First-principles data

formula & space group & theory & remark & result \\
\hline
LaCF & C2/m & r²SCAN & - & unit cell volume 199.0 Å³; number of atoms in the cell 12 \\
NaMgAgF6 & P312 & GGA-PBEsol & - & cell volume V (Z = 1) 121.4 Å³ \\
AgAuSe & C2/m & r²SCAN & - & cell volume V 2128 Å³; number of formula units Z 32 \\
Pb2Hg2SSe3 & Cm & MACE-MPA-0 (machine-learned potential) & doubtful: it relaxed to a cell whose proportions differ from the given one's by over 8% & unit cell volume (16 atoms) 470.8 Å³ \\
TaNiAl2 & I-4m2 & EAM (force field) & doubtful: it relaxed to a cell whose proportions differ from the given one's by over 8% & unit cell volume (8 atoms) 121.4 Å³ \\
RbGdCuSe3 & Cmcm & r²SCAN+rVV10 & - & volume of the unit cell (Z = 4) 656.6 Å³ \\
PdSb2 & Pa-3 & GGA-PBEsol & - & volume of the conventional unit cell 269.8 Å³; number of atoms in the cell 12 \\
ScZr3S6 & C2/m & r²SCAN & - & unit-cell volume 414.6 Å³; number of formula units Z 2; volume per atom 20.73 Å³ \\
Na3MoO3F3 & R3 & r²SCAN & - & conventional cell volume (hexagonal axes, 30 atoms) 393.6 Å³; volume per atom 13.12 Å³ \\
CaPt2AlSn & P4/nmm & r²SCAN & - & unit cell volume (Z = 2) 202.4 Å³ \\
Pb6HgSe3Te4 & R3m & HISS & - & unit cell volume (hexagonal axes) 1729 Å³; number of atoms in the cell 42; volume per atom 41.17 Å³ \\
Zr3TaCo8 & R3m & r²SCAN & - & unit cell volume (hexagonal axes) 491.8 Å³; number of atoms in the cell 36; volume per atom 13.66 Å³ \\
Sb2Te3 & Pnma & SevenNet-0+D3(BJ) (machine-learned potential) & - & volume of the conventional unit cell 631.9 Å³; number of atoms in the cell 20 \\
Cd3Zn2Te5 & R3m & GGA-PBEsol & - & cell volume V (hexagonal axes) 948.2 Å³; number of atoms in the cell 30; volume per atom 31.61 Å³ \\
Cs2Hg2NiBr8 & C2/m & r²SCAN+rVV10 & - & cell volume V 845.8 Å³; number of formula units Z 2 \\
TlIn2TiI6 & P1 & r²SCAN+U+rVV10 & - & unit-cell volume (10 atoms) 412.1 Å³ \\